Simulation summary

According to r2SCAN+rVV10, amorphous Al50Si50 oxynitride with 19% N (remark: a learned potential made the glass) has an electronic dielectric constant εel of 2.83 and an ε(0) of 6.98.
According to r2SCAN, a (1 0 1)-oriented surface of Cu₂LaZn₄ (I4/mmm) (12.1 Å slab) has a computed E_gap of 0.00 eV.
At the r2SCAN level, Ru2HfSi (Cmcm) shows an atomic volume of 14.9 Å3/atom.
According to r2SCAN, the (100) surface of Er5Mg24 (I-43m) (ending in Er over 2 Mg) has a work function φ of 3.28 eV.
At the r2SCAN level, BaN₆Np₂Sr₃ (C2/m) shows a number of electrons in occupied 2p states per N atom of 4.2 and a centre of gravity of the occupied N 2p states with respect to the top of the valence band of -2.31 eV.
At the r2SCAN level, CN₄O₃Sc₈ (R-3m) shows a shear modulus of elasticity of 152 GPa, a Young's modulus E of 363 GPa, a Poisson's ratio of 0.20, a mass density of 4.34 g cm⁻³, a B of 199 GPa and a universal anisotropy factor AU of 0.00.
According to r2SCAN+rVV10, K₄Se₄Th (C2/m) has a hole effective mass along the b axis of 0.71 m₀ and a mh* (3° from a) of 24 m₀.
According to r2SCAN+rVV10, a bilayer with WSe₂ on top of MoSe₂ has an interface binding energy of 17.39 meV/Å^2, an interface spacing of 3.547 Å and an interface dipole energy of -0.045 eV.
According to r2SCAN, Ir₅TiV₄ (Pmma) has a total spin moment (SOC included) of 0.73 μB per formula unit.
At the r2SCAN+rVV10 with HSE06 band edges level, KLaTe₂ (10-11) deposited on MnO₂ (100) shows a barrier height for holes going from KLaTe₂ to MnO₂ of 0.94 eV and a barrier height for electrons going from MnO₂ to KLaTe₂ of 1.13 eV.
At the HSE06+D3 level, fcc Ar (external pressure of 8 GPa) shows a lattice parameter along the a axis of 4.559 Å, a mass density of 2.800 g cm⁻³, a mean nearest-neighbour distance of 3.224 Å, a distance from argon to the closest atom in its first coordination shell of 3.224 Å, a maximum distance from Ar to its first-shell neighbors of 3.224 Å and a volumetric change of -44.45 %. As measured, Ar (fcc, Fm-3m) at ambient pressure has a = 5.32 Å (34 K). As measured, Ar (solid, Fm-3m) at ambient pressure has a density of 1.636 g/cm³ (solid near melting point).
At the r2SCAN+rVV10 level, BaSe₄TlU (I4mm) shows a magnetic moment of 0.00 μ_B/atom.
According to r2SCAN+rVV10, Ag₂MgSe₄Ti (I-4) has a dNN(Ti–Se) of 2.40 Å, a dNN(Mg–Se) of 2.56 Å and a dNN(Ag–Se) of 2.63 Å.
At the r2SCAN+U level, a (1 0 0)-oriented surface of O₇P₂V (Fdd2) (top layer O, then P, from the bulk band edges) shows a surface EA of 5.61 eV.
At the r2SCAN+rVV10 level, amorphous Si65La30B5 oxide (remark: a learned potential made the glass) shows a harmonic specific heat at 500 K of 0.644 J/(g K) and a harmonic specific heat at 600 K of 0.679 J/(g K).
According to SevenNet-l3i5 (machine-learned potential), Ni₅Pb (Cmmm) (remark: without LO-TO splitting) has a maximum zone-center phonon frequency (no LO-TO splitting) of 250 cm^-1.